First-principles data

## magnesium tellurite (MgTeO3) (Pnma, #62)
r2SCAN meta-GGA results
Bader partial charge averaged over Mg sites: 1.77 e
Bader partial charge averaged over Te sites: 2.35 e
Bader partial charge averaged over O sites: -1.37 e

## Ba2GeO2S2 (P2_1/m, #11), valence-band holes
HSE06+SOC results
S at carrier concentration 1e+18 cm⁻³ and T = 900 K: 714 uV/K
S at carrier concentration 1e+19 cm⁻³ and T = 900 K: 516 uV/K
S at carrier concentration 1e+20 cm⁻³ and T = 900 K: 317 uV/K
S at carrier concentration 1e+21 cm⁻³ and T = 900 K: 120 uV/K

## CuGaMg2Se4 (110) surface (I-42m, #121)
r²SCAN+rVV10 results
CBM depth below vacuum (semi-local functional): 3.95 eV
surface semilocal ionization energy: 5.55 eV

## B8BaCu8O24Sr3 (P222, #16)
r²SCAN+U results
nearest-neighbour bond length d(B–O): 1.37 Å
nearest-neighbour bond length d(Cu–O): 1.93 Å
nearest-neighbour bond length d(Sr–O): 2.59 Å
nearest-neighbour bond length d(Ba–O): 2.71 Å

## Ba6O18Sc2W3 (R-3m, #166)
r2SCAN meta-GGA results
modulus of elasticity in shear: 68.9 GPa
elastic modulus (E): 175 GPa
Poisson's ratio: 0.27
crystallographic density Dx: 7.14 g/cc
bulk modulus under hydrostatic loading: 125 GPa
Ranganathan–Ostoja-Starzewski anisotropy index: 0.33

## C26H10F4S4 (P2_1/c, #14), P = 1 GPa
PET-MAD-S 1.6+D3(BJ) (machine-learned potential) results
lowest optical-branch frequency at the BZ center (negative for an imaginary mode): 21.34 cm^-1

## AlBa2PbS6 (P4/mmm, #123)
MACE-MPA-0 (machine-learned potential) results
enthalpy of formation: -0.94 eV atom⁻¹

## eitelite C2MgNa2O6
r2SCAN meta-GGA results
effective mass of electrons: 1.30 mₑ